Y3CuGeS7 in No. 173, conduction electrons | HSE06+SOC | thermopower S with 1e+18 carriers/cm³ at 600 K -672 uV/K | thermopower S with 1e+19 carriers/cm³ at 600 K -475 uV/K | thermopower S with 1e+20 carriers/cm³ at 600 K -284 uV/K | thermopower S with 1e+21 carriers/cm³ at 600 K -110 uV/K
Hf2TaWCr8 in No. 115 | PBEsol | cell volume per atom 13.7 Å3/atom
(N2H5)4(P4O12) in No. 2 | r2SCAN+rVV10 | shear modulus G 10.9 GPa | Young's modulus E 28.7 GPa | negative ratio of transverse to axial strain 0.32 | D_calc 1.90 g cm⁻³ | incompressibility K 24.7 GPa | universal anisotropic index 1.7
BaInAlSi in Cmcm | r2SCAN | ΔE_f -0.36 eV/atom
La2MnCuN in P4/mmm | r2SCAN | N-site V_zz -0.20 ×10²¹ V/m² | nitrogen electric field gradient (EFG) asymmetry parameter 0.00 | absolute value of the nuclear quadrupole coupling constant of nitrogen 0.101 MHz | highest-frequency N NQR line 0.075 MHz
TbAl in Pbcm | r2SCAN | unscreened intraband plasma energy 2.21 eV | smallest principal Drude plasma energy ħω_p 1.52 eV | lowest bulk plasmon energy 13.79 eV | −Re(ε)/Im(ε) at a wavelength of 633 nm 0.13 | fraction of incident sunlight absorbed by an opaque specimen 42 % | VLT (10 nm film) 25 %
Pd3Pt2Sn2 in No. 12 | r2SCAN | cell volume per atom 16.7 Å3/atom
Mg14CoVO16 in Pmmm, at 300 K | r2SCAN+U | median mean free path (MFP) of heat-conducting phonons 210 nm | median v_g of heat-carrying phonons 5.7 km s⁻¹ | median phonon scattering time for heat-carrying modes 39 ps
K2Sn4SeS7 in No. 1, +3% biaxial strain in the (010) plane | HSE06 | distance from potassium to the furthest atom in its first coordination sphere 4.083 Å
Ga3Al2P3S3 in Pmm2 | r2SCAN | electron–LO-phonon coupling constant α_e 0.564 | conduction-band polaron binding energy 25 meV | polaronic electron mass 0.52 m_e | dimensionless Fröhlich hole–phonon coupling constant 1.16 | binding energy of the hole polaron 54 meV | m_pol (holes) 1.8 m_e
(001)-oriented TiMoCu surface in No. 129, outermost layer Cu, subsurface Cu | r2SCAN | E_vac − E_F 3.73 eV
SnPbSb2O4ICl in No. 38, 1 + 1 superlattice | LDA | reciprocal of the direction-averaged inverse hole effective mass 1.597 m_e
CsCaSb in No. 129 | r2SCAN+rVV10 | cell volume per atom 42.6 Å3/atom
Ba3AcMn2O8 in Amm2 | r2SCAN+U | nearest-neighbour Mn–O distance 1.91 Å | nearest-neighbour Ac–O distance 2.60 Å | nearest-neighbour Ba–O distance 2.66 Å
Ga2TeSe2 in No. 9, conduction electrons | r2SCAN+SOC | thermopower S with 1e+18 carriers/cm³ at 900 K -648 uV/K | thermopower S with 1e+19 carriers/cm³ at 900 K -452 uV/K | thermopower S with 1e+20 carriers/cm³ at 900 K -272 uV/K | thermopower S with 1e+21 carriers/cm³ at 900 K -140 uV/K
Lu3ScH4O4Se4 in No. 8 | AM05 (remark: doubtful: it includes the strain energy of another functional's geometry) | LuHOSe–ScHOSe mixing energy (P21/m endmembers as reference) 3.114 meV per atom